DFT results

Q: What does r²SCAN+rVV10 give for rhombohedral NaPu2Br6 in R3?
A: The hull distance is 48 meV/atom, the cohesive energy (E_coh) is 3.79 eV/atom, the ρ_calc is 5.32 g/cm3 and the formation enthalpy with spin-orbit coupling is -1.804 eV/atom.

Q: What does r²SCAN+U+rVV10 give for MgMoF6 in C2/m?
A: The hull distance is 59 meV/atom and the ρ_calc is 3.90 g/cm3.

Q: What does DFT-r2SCAN give for rhombohedral KSn2(PO4)3 in R-3c?
A: The hull distance is 8 meV/atom, the cohesive energy (E_coh) is 5.15 eV/atom, the ρ_calc is 3.73 g/cm3 and the formation enthalpy with spin-orbit coupling is -2.282 eV/atom.
As measured, KSn2(PO4)3 (NASICON type, R-3) has a density of 3.9443 g/cm³ (single crystal, 298 K, X-ray density, single-crystal X-ray diffraction).

Task: estimate the r²SCAN+rVV10 result for triclinic C4H12B10O4 in P-1.
Answer: hull distance 363 meV/atom, cohesive energy (E_coh) 4.83 eV/atom and ρ_calc 1.40 g/cm3